PBEsol predicts that orthorhombic Y₄BSeS₂ [Imma, #74] (Imma-ordered, unlike-pair fraction 62%) has a mean atomic volume of 21 Å³/atom.